{"compound": "MgZnSeS", "space_group": "P3m1", "method": "r²SCAN", "unit-cell volume [Å³]": 91.00, "number of formula units Z": 1}